First-principles data

Formula & Space group & Case & Method & Remark & Result & experiment \\
\hline
carbon ditelluride & Pbcn & biaxially strained by -0.8% in the (001) plane & HSEsol & doubtful & mean electron effective mass 0.70 electron masses & - \\
MoPdPt4 & C2/m & - & r2SCAN & - & field gradient Vzz (Mo) 4.38 ×10²¹ V/m²; field gradient's asymmetry (Mo) 0.48; quadrupole coupling size (Mo) 2.33 MHz; highest NQR line (Mo) 0.672 MHz; field gradient Vzz (Pd) 6.07 ×10²¹ V/m²; field gradient's asymmetry (Pd) 0.16 & - \\
LaPd2Al2 & P4/nmm & - & SCAN & doubtful: it includes the strain energy of another functional's geometry & formation energy -1.02 eV per atom & - \\
TiGe & P-6m2 & on the lattice of SnGe & r2SCAN & without LO-TO splitting & highest zone-center phonon frequency 309 cm⁻¹ & - \\
HfZn22 & Fd-3m & - & r2SCAN & - & computed band gap with spin-orbit coupling 0.00 eV & - \\
GaAlO3 & R32 & - & r²SCAN shifted to the HSE06 gap & - & onset of direct absorption at 1 per μm 6.19 eV; computed onset above band gap 0.16 eV; onset of direct absorption at 10 per μm 6.83 eV; direct absorption at 589 nm 0.00 per μm; efficiency of an ideal solar cell 0.5 μm thick by direct absorption 0.0 % & - \\
NiPdPt2O6 & Cmmm & - & r²SCAN+U shifted to the HSE06 gap & - & computed onset above band gap 0.29 eV; onset of direct absorption at 10 per μm 2.82 eV; direct absorption at 589 nm 0.00 per μm; efficiency of an ideal solar cell 0.5 μm thick by direct absorption 12.8 % & - \\
CsBe2PuF8 & R32 & - & r2SCAN & - & energy above hull 75 meV/atom; cohesive energy 5.16 eV/atom; density 4.55 g/cm³; formation energy with spin-orbit coupling -3.602 eV/atom & - \\
wurtzite beryllia & P6_3mc & - & LDA & - & formation energy -3.09 eV per atom & formation enthalpy = -609.4 kJ/mol, or -3.158 eV/atom (bromellite, 298.15 K) \\
CaRhGa3 & I4mm & - & PBEsol & - & volume 18.8 Å³ per atom & - \\
Ca3Si2O7 & P21/c & - & GW (G₀W₀@r²SCAN) & - & computed least direct gap 7.42 eV; quasiparticle weight at valence top 0.80; quasiparticle weight at conduction bottom 0.87 & - \\
Ag2In3 & P-3m1 & (01-12) face & r2SCAN & - & work function 4.15 eV & - \\
Y2MoO6 & C2/c & electrons & r²SCAN + SOC & The electrons are so heavy that they may hop rather than move in bands, which the calculation assumes & Seebeck coefficient at 300 K (doping 1e+18 per cm³) -768 μV/K; Seebeck coefficient at 300 K (doping 1e+19 per cm³) -569 μV/K; Seebeck coefficient at 300 K (doping 1e+20 per cm³) -371 μV/K; Seebeck coefficient at 300 K (doping 1e+21 per cm³) -171 μV/K & - \\
K2MgBe2Se4 & C2/m & - & r2SCAN & - & formation energy -1.23 eV per atom & - \\
AlPAs (As content 10.8%) & F-43m & random alloy & HSE06 & - & computed band gap 2.24 eV & - \\
huntite-type neodymium aluminum borate & - & - & r2SCAN & - & nearest neighbours (B–O) 1.36 Å; nearest neighbours (Al–O) 1.85 Å; nearest neighbours (Nd–O) 2.38 Å & - \\
potassium hydride & Fm-3m & K_i & DD-RSH-CAM & - & transition level above valence band (+1/0) 6.32 eV; transition level below conduction band (+1/0) 0.14 eV & - \\
Pa2Se4Br & Ima2 & - & r²SCAN+rVV10 & - & net spin moment (with spin-orbit coupling) 0.86 μB per formula unit & - \\
Sr3Pt2Si2 & Immm & - & r2SCAN & - & resistivity times mean free path along worst axis 68.8 ×10⁻¹⁶ Ω m² & - \\
Ti3Ir2Pt & Cmmm & - & r2SCAN & - & sizes of spin moments (with spin-orbit coupling, Ti) 0.34 μB & - \\
Rh2ZrGa & I4/mmm & - & r2SCAN & - & absorption of a small sphere in water (400 to 700 nm) 11 μm²/μm³; absorption of a small sphere in water (700 to 1350 nm) 4.7 μm²/μm³ & - \\
SbSe6IF6 & P2/c & - & r²SCAN+rVV10 & - & energy above hull 0.0 meV/atom; cohesive energy 3.12 eV/atom; density 4.34 g/cm³; formation energy with spin-orbit coupling -1.279 eV/atom & - \\
SrAu6Ga & R-3m & - & r2SCAN & - & elastic constant (C11) 145 GPa; elastic constant (C12) 82.0 GPa; elastic constant (C13) 64.4 GPa; elastic constant (C33) 120 GPa; elastic constant (C44) 3.6 GPa; elastic constant (C14) -3.6 GPa & - \\
LaPt2Sb2 & P4/nmm & - & r2SCAN & - & field gradient's asymmetry (La) 0.00 & - \\